Compound & Symmetry & Theory & Result \\
\hline
tetragonal SrRh$_2$Zn$_2$B (strontium rhodium zinc boride) & #123 & r²SCAN & resistivity times mean free path along worst axis 16.7 ×10⁻¹⁶ Ω m² \\
tetragonal Sn$_2$AsSe & #141 & r2SCAN+rVV10 & resistivity times mean free path along worst axis 37.9 ×10⁻¹⁶ Ω m² \\
tetragonal intermetallic Cu$_5$Ag$_4$ & #139 & r²SCAN & resistivity times mean free path along worst axis 9.16 ×10⁻¹⁶ Ω m² \\
Pd4Au3Sn2 & C2/m & r²SCAN & resistivity times mean free path along worst axis 18.7 ×10⁻¹⁶ Ω m² \\
Sc4SiSe2 & Cmcm & r²SCAN & resistivity times mean free path along worst axis 38.9 ×10⁻¹⁶ Ω m²; spin polarisation of current 11 % \\
orthorhombic intermetallic Y$_5$Rh$_2$Au$_2$ & #64 & r²SCAN & resistivity times mean free path along worst axis 31.4 ×10⁻¹⁶ Ω m² \\
hexagonal BaZnSi (barium zinc silicide) & #194 & r²SCAN & resistivity times mean free path along worst axis 129 ×10⁻¹⁶ Ω m² \\
tetragonal CrNi$_9$Si$_2$ (chromium nickel silicide) & #123 & r²SCAN & resistivity times mean free path along worst axis 27.4 ×10⁻¹⁶ Ω m²; spin polarisation of current 16 % \\
rhombohedral intermetallic Sr$_3$Pt$_8$Ga & #160 & r²SCAN & resistivity times mean free path along worst axis 25.3 ×10⁻¹⁶ Ω m² \\
Mg3WPd12 & P4/mmm & r²SCAN & resistivity times mean free path along worst axis 25.4 ×10⁻¹⁶ Ω m² \\
delta′-NbN & #194 & r²SCAN & resistivity times mean free path along worst axis 28.7 ×10⁻¹⁶ Ω m² \\
Ta4AuC2P & P-6m2 & r²SCAN & resistivity times mean free path along worst axis 23.2 ×10⁻¹⁶ Ω m² \\
trigonal AuAsTeO$_6$ & #163 & r²SCAN & resistivity times mean free path along worst axis 203 ×10⁻¹⁶ Ω m² \\
rhombohedral intermetallic Hf$_2$V$_3$Cr & #166 & r²SCAN & resistivity times mean free path along worst axis 12.4 ×10⁻¹⁶ Ω m²; spin polarisation of current -6 % \\
Sc2Mg3Al3 & Pm & r²SCAN & resistivity times mean free path along worst axis 25.3 ×10⁻¹⁶ Ω m² \\
BaCa4Zn2 & Cmmm & r²SCAN & resistivity times mean free path along worst axis 29.9 ×10⁻¹⁶ Ω m² \\
orthorhombic intermetallic Ag$_5$Au$_6$Ga & #71 & r²SCAN & resistivity times mean free path along worst axis 11.4 ×10⁻¹⁶ Ω m² \\
trigonal BaSrCu$_2$P$_2$ (barium strontium copper phosphide) & #164 & r²SCAN & resistivity times mean free path along worst axis 278 ×10⁻¹⁶ Ω m² \\
Ta3Fe8Al & P3m1 & r²SCAN & resistivity times mean free path along worst axis 24.6 ×10⁻¹⁶ Ω m²; spin polarisation of current -11 % \\
monoclinic Sc$_3$MgN (scandium magnesium nitride) & #8 & r²SCAN & resistivity times mean free path along worst axis 119 ×10⁻¹⁶ Ω m²; spin polarisation of current -19 % \\
rhombohedral intermetallic In$_6$Ga$_3$Sn & #155 & r²SCAN & resistivity times mean free path along worst axis 15.4 ×10⁻¹⁶ Ω m² \\
Ru2GaGe & P4/mmm & r²SCAN & resistivity times mean free path along worst axis 9.45 ×10⁻¹⁶ Ω m² \\
orthorhombic Rh$_2$ZrSi (rhodium zirconium silicide) & #63 & r²SCAN & resistivity times mean free path along worst axis 26.1 ×10⁻¹⁶ Ω m² \\
Co3InGe2 & P6/mmm & r²SCAN & resistivity times mean free path along worst axis 31.4 ×10⁻¹⁶ Ω m² \\